Computed values

When the point defect Se_S (site 2 of 6) in monoclinic KP2BiS6 (P21, No. 4) (1 in 24) is calculated with DFT (r2SCAN), the substitution energy is 0.34 eV.
We ran PET-OMat-S (machine-learned potential) on tetragonal Pd3W (I4/mmm, No. 139) (remark: without LO-TO splitting) and found that its highest zone-center phonon frequency is 211 cm-1.
When hexagonal Al2In3Ti3 (P-62m, No. 189) is calculated with vdW-DF3-opt2, the formation energy is -0.20 eV/atom.
When IrSbAs (P21/c) is calculated with DFT (r2SCAN), the electrons per atom (filled shells, As 4s) is 1.7, the band centre from the valence band top (filled shells, As 4s) is -11.26 eV, the electrons per atom (filled shells, As 4p) is 3.4 and the band centre from the valence band top (filled shells, As 4p) is -3.70 eV.
When tetragonal Be2Pr2GeO7 (P-421m, No. 113) is calculated with DFT (r2SCAN) (remark: signs depend on the cell's orientation), the Pockels coefficient (r63) is -0.19 pm/V and the Pockels coefficient (r41) is -0.09 pm/V.
We ran DFT (PBEsol) on tetragonal TlAlSb2 (I-42d, No. 122) (on the lattice of AlTlBi2) and found that its lowest optical phonon at the zone centre (negative if imaginary) is 36.00 cm⁻¹.
We ran hybrid DFT (HSE06) on tetragonal AlScAgLiS4 (I-4, No. 82) and found that its theoretical band gap is 3.50 eV.
We ran r2SCAN+rVV10 on rhombohedral TlRbCl3 (R-3, No. 148) and found that its volume is 32.1 Å³/atom.